Computed values

- Sm(OH)$_2$Br (P2$_1$/m): G0W0 from r2SCAN (remark: 4f levels left out) computed G0W0 direct quasiparticle gap 6.85 eV